Computed values

Within DFT-r2SCAN, a neutral vacancy on the La sublattice in lanthanum dioxycarbonate (space group C2/c) is found to have a change of the net moment by a vacancy of 1 μB. Within r2SCAN+U, a neutral vacancy on the O sublattice in Cs2MgSiO4 (space group Cmc2_1) is found to have a change of the net moment by a vacancy of 0.00 μB. Within DFT-r2SCAN, a neutral vacancy on the O sublattice in CaCdTeO5 (space group C2) is found to have a change of the net moment by a vacancy of 0.00 μB. Within r2SCAN+rVV10, a neutral vacancy on the Cd sublattice in Cd2Be3Se4S (space group P2_1) is found to have a change of the net moment by a vacancy of 1.76 μB. A neutral vacancy on the Rh sublattice in Nb6FeRh (space group Pm-3) was studied in DFT-r2SCAN, where its change of the net moment by a vacancy equals 0.00 μB.